| Formula | Symmetry | Functional | Result |
|---|---|---|---|
| tetragonal CeGdO₂Br₂ | P4mm, No. 99 | r2SCAN+rVV10 shifted to the HSE06 gap | refractive index at 589 nm (E ⊥ c) 1.98; index of refraction along c at a wavelength of 589 nm 1.93 |
| ludwigite-type Ni₂MnO₂(BO₃) | - | r2SCAN+U shifted to the HSE06 gap | a-axis refractive index at 589 nm 2.15; refractive index at 589 nm for light polarized along b 1.99; index of refraction along c at a wavelength of 589 nm 2.21 |
| trigonal Ra₂SrSe₃ | P3̄m1, No. 164 | r2SCAN+rVV10 shifted to the HSE06 gap | refractive index at 589 nm (E ⊥ c) 2.29; index of refraction along c at a wavelength of 589 nm 2.30 |
| monoclinic CsCdInAs₂ | C2/m, No. 12 | r2SCAN+rVV10 shifted to the HSE06 gap | index of refraction at 589 nm for light polarized perpendicular to the ab-plane 3.23; refractive index at 589 nm for light polarized along b 3.43; a-axis refractive index at 589 nm 3.82 |